DFT results

With r2SCAN+U, with Eu²⁺ and U = 5 eV, we obtain for Eu₂FeH₆ (Fm-3m, cubic) (U: 5, valence: 2) a position of the highest occupied 4f level (r2SCAN+U) of -0.3 eV and a r2SCAN+U energy of the lowest unoccupied 4f state of 10.0 eV.